According to DFT (PBEsol), double perovskite TaScBa2O6 has an incompressibility of 163 GPa.
At the DFT (PBEsol) level, BaAs in P-6m2, #187 shows an incompressibility of 36 GPa.
At the PET-OMat-S (machine-learned potential) level, InPdLi2 in F-43m, #216 shows an incompressibility of 57 GPa.
At the MACE-MPA-0 (machine-learned potential) level, Ru4Mo3Ti in P-6m2, #187 shows an incompressibility of 228 GPa.
According to PET-OMat-S (machine-learned potential), ordered In1.75Al0.25NP in P3m1, #156 has an incompressibility of 79 GPa.
At the r2SCAN meta-GGA level, NbPd5P in P4/mmm shows an incompressibility of 191 GPa.
At the r²SCAN+rVV10 level, La2I2Cl in R-3m, #166 shows an incompressibility of 25 GPa.
At the r2SCAN meta-GGA level, CaSc3Ni8 in R3m shows an incompressibility of 140 GPa.
At the r2SCAN meta-GGA level, Al(SO4)(OH) in C2/c shows an incompressibility of 90 GPa.
At the r2SCAN meta-GGA level, Ti4CaN6 in C2/m, #12 shows an incompressibility of 175 GPa.
At the r²SCAN+rVV10 level, AlNd3Se6 in Cmc21, #36 shows an incompressibility of 57 GPa.
According to r²SCAN+rVV10, Al2MgO4 spinel has an incompressibility of 203 GPa. In the lab, it shows a bulk modulus of 197.9 GPa (spinel, 298 K, adiabatic, from single-crystal constants).
According to DFT (PBEsol), NbTiSi2 in Pmc21, #26 has an incompressibility of 178 GPa.
At the DFT (PBEsol) level, ordered TaMo0.5W0.5N2 in Amm2, #38 shows an incompressibility of 374 GPa.
According to r2SCAN meta-GGA, BaYCuTe3 in Cmcm has an incompressibility of 39 GPa.
At the r2SCAN meta-GGA level, CdBeS2 in I-42d shows an incompressibility of 77 GPa.